Computed values

Calculations on Sc6MoAs2 (P-62m, hexagonal) with r2SCAN yield a permittivity at 633 nm (ε1) of -2.4 and a permittivity at 633 nm (ε2) of 22. Calculations on the BaYIn2(1 1 0) surface (P4/mmm, tetragonal) (8.3 Å film) with r2SCAN+SOC yield a calculated band gap of 0.00 eV. Calculations on Ca vacancy in CaB4S7 (Pmn21) with r2SCAN with HSE06 band edges yield a zero phonon line (electron capture at charge -1) of 2.65 eV, a relaxation energy (electron capture at charge -1) of 0.32 eV, a mean phonon energy (electron capture at charge -1) of 57 meV, a lower bound on the Huang Rhys factor (electron capture at charge -1) of 5.6, a classical barrier to nonradiative capture (electron capture at charge -1) of 4.27 eV and an emission peak if radiative (electron capture at charge -1) of 2.33 eV. Calculations on Sr3Ge2O7 (I4/mmm, tetragonal) with r2SCAN yield a mean Bader basin volume (Sr) of 15.4 Å³, a mean Bader basin volume (Ge) of 6.0 Å³ and a mean Bader basin volume (O) of 12.5 Å³. With r2SCAN, we obtain for NaCdGe (Imm2, orthorhombic) a reflectance (450 nm) of 55 %, a reflectance (550 nm) of 50 %, a reflectance (633 nm) of 44 % and a reflectance (650 nm) of 43 %. With PBEsol, we obtain for Ta4GaGe (I422) a density of states within about 0.4 eV of the Fermi level of 0.577 states/eV per atom and a highest zone-centre vibration of the computed cell of 307.5 cm⁻¹. Calculations on La2In3Ge2 (C2/m, monoclinic) with r2SCAN yield a bulk modulus of 61 GPa. With r2SCAN, we obtain for Sr3MgPd8 (R3m, rhombohedral) a volume of 19.4 Å³/atom. With r2SCAN+rVV10, we obtain for C15H13BrN2O (P21, monoclinic) an electrons per atom (filled shells, N 2p) of 3.8, a band centre from the valence band top (filled shells, N 2p) of -4.26 eV, an electrons per atom (filled shells, Br 4p) of 5.0 and a band centre from the valence band top (filled shells, Br 4p) of -2.28 eV. Calculations on n-type carriers in Hg2TeO3 (Pma2, orthorhombic) with r2SCAN with spin–orbit coupling yield a Seebeck coefficient at 300 K (doping 1e+18 per cm³) of -439 μV/K, a Seebeck coefficient at 300 K (doping 1e+19 per cm³) of -246 μV/K, a Seebeck coefficient at 300 K (doping 1e+20 per cm³) of -94 μV/K and a Seebeck coefficient at 300 K (doping 1e+21 per cm³) of -60 μV/K. Calculations on C6H22Br4N2Sn (P-1) with HSE06+D3(BJ) yield a mean electron effective mass of 0.87 m_e. With r2SCAN+U, we obtain for MgNiF4 (I41md, tetragonal) (at 600 K) a lattice thermal conductivity within one 100 nm grain (a) of 4.9 W/(m K), a lattice thermal conductivity within one 100 nm grain (b) of 4.9 W/(m K) and a lattice thermal conductivity within one 100 nm grain (c) of 6.7 W/(m K). Calculations on SrYCuSe2S (Cmcm) with r2SCAN with spin–orbit coupling yield a undoped conductivity over relaxation time (a, 900 K) of 0.0024 ×10¹⁸ per Ω m s, a undoped conductivity over relaxation time (b, 900 K) of 0.0012 ×10¹⁸ per Ω m s and a undoped conductivity over relaxation time (c, 900 K) of 0.00088 ×10¹⁸ per Ω m s. With r2SCAN+rVV10, we obtain for the C4H14F2N2O10P2U2(1 0 0) surface (P-1, triclinic) (O-terminated, with half a layer of F and H beneath, from the bulk band edges) a surface electron affinity of 5.04 eV. Calculations on a neutral P-site vacancy (V(P)) (next to 3 Ag, 1 Cd and 3 La) in LaAgCdP2 (P3m1, trigonal) (45-atom cell, from the pure elements) with WC (remark: doubtful: it includes the strain energy of another functional's geometry) yield a formation energy of 2.69 eV. With r2SCAN, we obtain for Sc12Fe6Sn (Im-3, cubic) a shear modulus of 35.2 GPa, a Young's modulus of 90.5 GPa, a Poisson ratio of 0.29, a density of 4.38 g/cm³, a hydrostatic bulk modulus of 70.4 GPa and a universal anisotropy index of 0.06. With PBEsol, we obtain for chalcopyrite CuAlTe2 a mean electron effective mass of 0.10 m_e. Calculations on the CaRhBi(1 0 1) surface (Pnma, orthorhombic) with r2SCAN+rVV10 yield a surface energy of 0.94 J/m2. Calculations on ZrCu2Ge2 (I4/mmm, tetragonal) with HSE06 yield a density of states within about 0.2 eV of the Fermi level of 0.281 states/eV per atom. With r2SCAN+U, we obtain for trirutile Fe2TeO6 a rms displacement along one axis at 0 K (Fe) of 0.038 Å, a rms displacement along one axis at 0 K (Te) of 0.027 Å and a rms displacement along one axis at 0 K (O) of 0.053 Å. Calculations on ordered Hf0.5Zr1.5Zn (P4/mmm, tetragonal) with r2SCAN yield a reflectance (450 nm) of 50 %, a reflectance (550 nm) of 54 %, a reflectance (633 nm) of 59 % and a reflectance (650 nm) of 59 %. With r2SCAN, we obtain for Li3AlS2 (P-3m1) a density of 1.80 g/cm³, an energy above competing phases of 494 meV/atom and a cohesive energy of 3.21 eV/atom. With r2SCAN, we obtain for a neutral S-site vacancy (V(S)) in 8H-ZnS (site 2b at 1/3 2/3 0.84, S-rich) a unrelaxed formation energy of 4.60 eV and a change of net moment of 0.0 μB. With HSE06, we obtain for Sr4Bi2S (Cmce, orthorhombic) an electronic permittivity of 8.24, a refractive index of 2.87, a birefringence of 0.084, a reflectance below the gap of 0.234 and an electronic polarisability of 44.3 Å³ per formula unit. Calculations on BaCaSbI (R-3m, rhombohedral) with r2SCAN+rVV10 yield an energy above hull of 41 meV/atom, a cohesive energy of 3.73 eV/atom, a density of 4.18 g/cm³ and a formation energy with spin-orbit coupling of -1.548 eV/atom. With r2SCAN, we obtain for NdOs4B4 (P42/n, tetragonal) (remark: 4f levels left out) a calculated band gap with spin-orbit coupling of 0.00 eV. Calculations on Hf4SnC2S (P-6m2, hexagonal) with r2SCAN yield a mean Bader basin volume (Hf) of 13.0 Å³, a mean Bader basin volume (Sn) of 27.8 Å³, a mean Bader basin volume (C) of 14.3 Å³ and a mean Bader basin volume (S) of 20.2 Å³. Calculations on Mn3Pd4Pt (Cmmm, orthorhombic) with r2SCAN yield a shear modulus of 66.6 GPa, a Young's modulus of 175 GPa, a Poisson ratio of 0.31, a density of 11 g/cm³, a hydrostatic bulk modulus of 157 GPa and a universal anisotropy index of 0.96. Calculations on ordered NaI0.2Br0.8 (I4/mmm, tetragonal) with r2SCAN+rVV10 yield a distance to the next valence band of 0.00 eV. With r2SCAN+rVV10, we obtain for the Ba (110)/CrB-type TaB (101) interface a work of separation of 1.70 J/m², a work of adhesion (at most twice the metal's surface energy) of 0.80 J/m², a contact angle of 0 degrees and a spacing of 2.47 Å. With r2SCAN, we obtain for CsCm2Ti2NbO10 (Cm, monoclinic) a mean electron effective mass of 0.65 m_e. With r2SCAN, we obtain for the interface between Ca3W and a-ZrO2 (remark: a learned potential made the glass) a work function of the parted electrode of 2.911 eV.